DFT results

rVV10 predicts that ZrSnSe2Te2 (space group P3m1, no. 156) has a unit cell volume of 177.9 Å³ and a number of atoms in the cell of 6.

r2SCAN+rVV10 gives NaPd2AlO6 (space group C2/m, no. 12) a unit cell volume of 247.8 Å³ and a number of formula units Z of 2.

r2SCAN+rVV10 predicts that Rb2CdU3S8 (space group R3m, no. 160) has a cell volume (hexagonal axes, 42 atoms) of 1345 Å³.

r2SCAN predicts that LiMgF3 (space group R-3, no. 148) has a cell volume (hexagonal axes) of 303.3 Å³ and a number of formula units Z of 6.

r2SCAN predicts that CoCu6Ga3 (space group P4/mmm) has a cell volume V (10 atoms) of 121.2 Å³.

MACE-MPA-0 (machine-learned potential) predicts that CuAg7 (space group Fm-3m) has a unit-cell volume (32 atoms) of 556.2 Å³ and a volume per atom of 17.38 Å³.

optB86b-vdW predicts that antifluorite K2O has a conventional cell volume (Z = 4) of 257.5 Å³.

r2SCAN+U predicts that Tl2AgNiF5 (space group P4/mmm, no. 123) has a cell volume V of 146.6 Å³ and a number of atoms in the cell of 9.

r2SCAN+rVV10 predicts that KTaN2 (space group P41212, no. 92) has a cell volume V of 293.8 Å³, a number of formula units Z of 4 and a volume per atom of 18.36 Å³.

r2SCAN gives Ca16FeSi7O32 (space group P1, no. 1) a volume of the conventional unit cell (Z = 1) of 691.6 Å³.

r2SCAN gives LiBaPuO5 (space group C2/c, no. 15) a conventional cell volume (32 atoms) of 508.5 Å³.

PBE predicts that beta-Ta2N has a unit cell volume (Z = 3) of 121.4 Å³ and a volume per atom of 13.49 Å³.

r2SCAN+rVV10 gives TiGe (space group F-43m, no. 216) a volume of the conventional unit cell (8 atoms) of 195.4 Å³ and a volume per atom of 24.43 Å³.

r2SCAN gives Y2Zn2Al (space group Cmmm) a unit cell volume (Z = 2) of 213.4 Å³.

r2SCAN+rVV10 gives DyAl2PBr6 (space group Ccce, no. 68) a conventional cell volume of 2562 Å³ and a number of atoms in the cell of 80.

PBEsol predicts that SrCuNiP2 (space group C2, no. 5) has a unit-cell volume (Z = 6) of 462.7 Å³ and a volume per atom of 15.42 Å³.